Simulation summary

## ZrIn3 in I4/mmm
r²SCAN results
conventional cell volume (16 atoms): 356.5 Å³

## RbCu2TaSe4 in Ama2
r2SCAN+rVV10 results
conventional cell volume: 833.6 Å³
number of atoms in the cell: 32

## IrB2 in #59
PET-MAD-S 1.6 (machine-learned potential) results
conventional cell volume: 56.78 Å³
number of atoms in the cell: 6

## CaRh3InGe in P-6m2
r2SCAN+D3(BJ)-ATM+SOC results
conventional cell volume: 110.1 Å³
number of formula units Z: 1

## ScCo2As in #225
r²SCAN results
conventional cell volume (16 atoms): 209.3 Å³
volume per atom: 13.08 Å³

## La7TeBr12 in R-3
r2SCAN+rVV10 results
conventional cell volume (hexagonal axes): 2097 Å³
number of atoms in the cell: 60

## GdBi3O6 in P-1
r2SCAN+rVV10 results
conventional cell volume: 317.4 Å³
number of formula units Z: 2

## valentinite (Sb2O3)
MACE-MPA-0+D3(BJ) (machine-learned potential) results
conventional cell volume (Z = 4): 337.1 Å³
volume per atom: 16.86 Å³

## SnGeO4 in #65
WC results
conventional cell volume: 133.3 Å³
number of atoms in the cell: 12
volume per atom: 11.11 Å³

## Ba6HfO8 in #225
AM05 results
conventional cell volume: 1220 Å³
number of formula units Z: 4

## Pd2B in P63/mmc
GGA-PBEsol results
conventional cell volume (Z = 2): 72.78 Å³

## La2PtCu in #38
PET-OMat-S (machine-learned potential) results
conventional cell volume (8 atoms): 203.6 Å³
volume per atom: 25.45 Å³

## L10 NiFe in P4/mmm
AM05 results
conventional cell volume: 21.45 Å³
number of atoms in the cell: 2

## Cd2HgZnSe4 in #25
GGA-PBEsol results
conventional cell volume: 213.7 Å³
number of formula units Z: 1
volume per atom: 26.71 Å³

## Rb2Pd3Se4 in #69
r²SCAN results
conventional cell volume: 988.6 Å³
number of atoms in the cell: 36
volume per atom: 27.46 Å³

## MnZrBr6 in #163
r2SCAN+U+rVV10 results
conventional cell volume: 479.7 Å³
number of atoms in the cell: 16

## Sr12Zn6In in #204
r²SCAN results
conventional cell volume (Z = 2): 1412 Å³
volume per atom: 37.16 Å³

## Na2PtCuSn2 in #156
r²SCAN results
conventional cell volume: 119.8 Å³
number of atoms in the cell: 6
volume per atom: 19.96 Å³

## BaSrZr2O6 in P4/mmm
r2SCANh results
conventional cell volume: 144.7 Å³
number of atoms in the cell: 10

## K2Ti4O9 in #165
r²SCAN results
conventional cell volume (30 atoms): 387.6 Å³

## Ga2Ge in #38
r²SCAN results
conventional cell volume: 391.0 Å³
number of formula units Z: 6

## Ag2BrCl in #123
LDA results
conventional cell volume (4 atoms): 83.81 Å³
volume per atom: 20.95 Å³

## Mo2GeC in P63/mmc
r²SCAN results
conventional cell volume (8 atoms): 106.2 Å³

## MoCo2 in #71
GGA-PBEsol results
conventional cell volume: 70.30 Å³
number of atoms in the cell: 6